wurtzite-derived Zn2PN3 / r2SCAN / thermal pressure at 300 K (a) 3.0 MPa/K / thermal pressure at 300 K (b) 3.3 MPa/K / thermal pressure at 300 K (c) 2.4 MPa/K
CaAuBi2 (P4/nmm) / r²SCAN+rVV10 / states at the Fermi level per eV per atom of its element (Ca 3d) 0.27 / states at the Fermi level per eV per atom of its element (Au 5d) 0.11 / states at the Fermi level per eV per atom of its element (Bi 6s) 0.023 / states at the Fermi level per eV per atom of its element (Bi 6p) 0.59
ScMg2Pd2 (C2/m) / r2SCAN / mean Bader charge (Sc) 1.50 e / mean Bader charge (Mg) 1.47 e / mean Bader charge (Pd) -2.22 e
Sc2TiO5 (Cmc21), temperature: 300, mass of: Ti, mass: 16.0 / Boltzmann equation in the hybrid HSE06, with Ti's mass set to 16 / mean lattice thermal conductivity at 300 K by the Boltzmann equation in HSE06, with one element's mass changed 9.78 W/(m K) / lattice thermal conductivity in its best direction at 300 K by the Boltzmann equation in HSE06, with one element's mass changed 10.58 W/(m K) / lattice thermal conductivity in its worst direction at 300 K by the Boltzmann equation in HSE06, with one element's mass changed 8.20 W/(m K) / ratio of the best direction's lattice thermal conductivity to the worst's at 300 K by the Boltzmann equation in HSE06, with one element's mass changed 1.29 / mean lattice thermal conductivity with one isotope of each element at 300 K by the Boltzmann equation in HSE06, with one element's mass changed 9.78 W/(m K) / mean width of the phonons, as a share of their frequency, at 300 K by the Boltzmann equation in HSE06, with one element's mass changed 2.11 %
ScPd3Au2 (Cmmm) / r2SCAN / plasma frequency 4.91 eV / rms Fermi velocity 7.07 ×10⁵ m/s / resistivity times mean free path 15.1 ×10⁻¹⁶ Ω m² / lowest plasma frequency 3.71 eV / highest plasma frequency 5.62 eV / resistivity times mean free path along best axis 11.2 ×10⁻¹⁶ Ω m²
I41/a CaWO4(112) on P61 In2Se3(10-10) / r²SCAN+rVV10 with HSE06 band edges / valence offset (film less substrate) -2.71 eV / conduction offset (film less substrate) 1.01 eV
Cu3SbTe4 (I-42m), (111) facet / r2SCAN / surface energy 0.3 J/m2
Y2ScCu6 (P6/mmm) / r2SCAN / permittivity at 633 nm (ε1) -13 / permittivity at 633 nm (ε2) 8.2
WMo4Si3 (I4/mcm), under +1.5% shear between [100] and [001] / PBEsol / computed band gap 0.0 eV
CsRhTe2 (P63/mmc), (10-12) facet / r²SCAN+rVV10 / surface energy 0.5 J/m2
AuZn2Ga8 (C2/m) / r2SCAN / interband ε2 (0.5 eV) 128 / interband ε2 (0.75 eV) 90 / interband ε2 (1 eV) 71 / interband ε2 (1.25 eV) 54 / interband ε2 (1.5 eV) 46 / interband ε2 (2 eV) 32
Ba3Ce2(CO3)5F2 (C2/m) / r²SCAN+U / shear modulus 34.1 GPa / Young's modulus 88.8 GPa / Poisson ratio 0.30 / density 4.77 g/cm³ / hydrostatic bulk modulus 72.7 GPa / universal anisotropy index 0.75; vs experiment: density = 4.81 g/cm³ (cebaite-(Ce), monoclinic, calculated from X-ray cell)
Nd2O3 (P-3m1) / r2SCAN / electron Frohlich coupling 2.35 / electron polaron binding 152 meV / electron polaron mass 1.2 m_e / hole Frohlich coupling 3.25 / hole polaron binding 213 meV
Mg6SiO8 (Fm-3m) / r²SCAN with spin–orbit coupling / valence spin splitting 0.00 meV / valence spin splitting coefficient α 0.00 eV Å / conduction spin splitting 0.00 meV / conduction spin splitting coefficient α 0.00 eV Å
Sc3MoAl8 (R3m) / r2SCAN (remark: metallic, and in good metals electrons carry most of the heat) / bulk over shear modulus 1.23 / longitudinal sound speed 7.92 km/s / transverse sound speed 4.94 km/s / mean sound speed 5.45 km/s / Debye temperature 631 K / minimum lattice thermal conductivity 1.5 W/(m K)
Sc5Au4Ga (P4/mmm) / r2SCAN / electrons per atom (filled shells, Sc 3d) 1.9 / band centre from the Fermi level (filled shells, Sc 3d) -2.37 eV / electrons per atom (filled shells, Au 5d) 9.6 / band centre from the Fermi level (filled shells, Au 5d) -5.23 eV / electrons per atom (filled shells, Ga 4s) 1.3 / band centre from the Fermi level (filled shells, Ga 4s) -6.64 eV